Compound & Space group & Method & Surface ionisation energy by G0W0 [eV] & Surface electron affinity by G0W0 at the most stable face [eV] \\
\hline
Ga2S4Sr(011) & Cccm, orthorhombic & band alignment in G0W0 (on r²SCAN's bands) & 7.73 & 3.18 \\